First-principles data

Crystal; Symmetry; Method; Remark; Result
monoclinic LaTaO₄; -; PBEsol, harmonic, at constant volume; -; harmonic lattice specific heat at 298 K computed with the PBEsol functional 118.2 J/(mol K)
Ti₆Nb₃Au; P2₁/m, monoclinic; r2SCAN; -; "E_hull 85 meV/atom; E_coh 5.15 eV atom⁻¹; DOS at E_F 1.08 per eV per atom; Sommerfeld constant without mass enhancement 25.4 mJ/(mol K²); calculated density 7.30 g/cm^3; spin-orbit-corrected formation energy per atom -0.081 eV atom⁻¹"
Y2Co2IrRh; C2/m; PBEsol+DMFT; not the ground state; linear specific heat coefficient γ 19.332 mJ/(mol K²)
Sc7Pd2Te2; Imm2; r2SCAN; -; "E_hull 10 meV/atom; E_coh 4.57 eV atom⁻¹; DOS at E_F 0.83 per eV per atom; Sommerfeld constant without mass enhancement 21.6 mJ/(mol K²); calculated density 5.25 g/cm^3; spin-orbit-corrected formation energy per atom -0.843 eV atom⁻¹"